Calculated properties

We ran r2SCAN on YLuZrP3 (Cmcm) and found that its average distance between Lu and its 6 nearest neighbours is 2.743 Å.